DFT results

GdRh$_3$Si$_2$ [P6/mmm] by r2SCAN -> orbital-resolved DOS at E$_F$ for Gd 5d (eV⁻¹ per Gd atom) 0.29, orbital-resolved DOS at E$_F$ for Gd 4f (eV⁻¹ per Gd atom) 0.018, orbital-resolved DOS at E$_F$ for Rh 4d (eV⁻¹ per Rh atom) 0.19, orbital-resolved DOS at E$_F$ for Si 3p (eV⁻¹ per Si atom) 0.19
Ba$_2$In$_4$Pd$_3$Pt [P$\bar{4}$m2] by r2SCAN -> orbital-resolved DOS at E$_F$ for Ba 5d (eV⁻¹ per Ba atom) 0.54, orbital-resolved DOS at E$_F$ for Pd 4d (eV⁻¹ per Pd atom) 0.20, orbital-resolved DOS at E$_F$ for Pt 5d (eV⁻¹ per Pt atom) 0.30, orbital-resolved DOS at E$_F$ for In 5s (eV⁻¹ per In atom) 0.071, orbital-resolved DOS at E$_F$ for In 5p (eV⁻¹ per In atom) 0.65
La3Ir4P4 [Immm] by r2SCAN -> orbital-resolved DOS at E$_F$ for La 5d (eV⁻¹ per La atom) 0.44, orbital-resolved DOS at E$_F$ for La 4f (eV⁻¹ per La atom) 0.062, orbital-resolved DOS at E$_F$ for Ir 5d (eV⁻¹ per Ir atom) 0.28, orbital-resolved DOS at E$_F$ for P 3p (eV⁻¹ per P atom) 0.16
Pd5ZnS [P4/mmm] by r2SCAN -> orbital-resolved DOS at E$_F$ for Pd 4d (eV⁻¹ per Pd atom) 0.28, orbital-resolved DOS at E$_F$ for Zn 3d (eV⁻¹ per Zn atom) 0.003, orbital-resolved DOS at E$_F$ for S 3p (eV⁻¹ per S atom) 0.45
Cu$_2$GaPt$_4$ [P1] by r2SCAN -> orbital-resolved DOS at E$_F$ for Pt 5d (eV⁻¹ per Pt atom) 0.47, orbital-resolved DOS at E$_F$ for Cu 3d (eV⁻¹ per Cu atom) 0.13, orbital-resolved DOS at E$_F$ for Ga 4s (eV⁻¹ per Ga atom) 0.070, orbital-resolved DOS at E$_F$ for Ga 4p (eV⁻¹ per Ga atom) 0.19
SrCaPt4 [F-43m] by r2SCAN -> orbital-resolved DOS at E$_F$ for Sr 4d (eV⁻¹ per Sr atom) 0.35, orbital-resolved DOS at E$_F$ for Ca 3d (eV⁻¹ per Ca atom) 0.23, orbital-resolved DOS at E$_F$ for Pt 5d (eV⁻¹ per Pt atom) 0.60
Sc5AgGa4 [P4/mmm] by r2SCAN -> orbital-resolved DOS at E$_F$ for Sc 3d (eV⁻¹ per Sc atom) 0.91, orbital-resolved DOS at E$_F$ for Ag 4d (eV⁻¹ per Ag atom) 0.15, orbital-resolved DOS at E$_F$ for Ga 4s (eV⁻¹ per Ga atom) 0.029, orbital-resolved DOS at E$_F$ for Ga 4p (eV⁻¹ per Ga atom) 0.19
Au$_5$Ca [F$\bar{4}$3m] by r2SCAN -> orbital-resolved DOS at E$_F$ for Ca 3d (eV⁻¹ per Ca atom) 0.16, orbital-resolved DOS at E$_F$ for Au 5d (eV⁻¹ per Au atom) 0.063
Sr3CaIr [C2/c] by r2SCAN+rVV10 -> orbital-resolved DOS at E$_F$ for Sr 4d (eV⁻¹ per Sr atom) 0.53, orbital-resolved DOS at E$_F$ for Ca 3d (eV⁻¹ per Ca atom) 0.29, orbital-resolved DOS at E$_F$ for Ir 5d (eV⁻¹ per Ir atom) 0.16
IrSc$_4$Te [Pnma] by r2SCAN -> orbital-resolved DOS at E$_F$ for Sc 3d (eV⁻¹ per Sc atom) 0.85, orbital-resolved DOS at E$_F$ for Ir 5d (eV⁻¹ per Ir atom) 0.18, orbital-resolved DOS at E$_F$ for Te 5s (eV⁻¹ per Te atom) 0.006, orbital-resolved DOS at E$_F$ for Te 5p (eV⁻¹ per Te atom) 0.037
BaPd2InGa [P4/nmm] by r2SCAN -> orbital-resolved DOS at E$_F$ for Ba 5d (eV⁻¹ per Ba atom) 0.56, orbital-resolved DOS at E$_F$ for Pd 4d (eV⁻¹ per Pd atom) 0.22, orbital-resolved DOS at E$_F$ for In 5s (eV⁻¹ per In atom) 0.097, orbital-resolved DOS at E$_F$ for In 5p (eV⁻¹ per In atom) 0.66, orbital-resolved DOS at E$_F$ for Ga 4s (eV⁻¹ per Ga atom) 0.043, orbital-resolved DOS at E$_F$ for Ga 4p (eV⁻¹ per Ga atom) 0.71
Br$_9$Cs$_3$Cu$_2$Sn [P$\bar{3}$m1] by r2SCAN+rVV10 -> orbital-resolved DOS at E$_F$ for Cu 3d (eV⁻¹ per Cu atom) 0.89, orbital-resolved DOS at E$_F$ for Sn 5s (eV⁻¹ per Sn atom) 0.22, orbital-resolved DOS at E$_F$ for Sn 5p (eV⁻¹ per Sn atom) 0.072, orbital-resolved DOS at E$_F$ for Br 4p (eV⁻¹ per Br atom) 0.19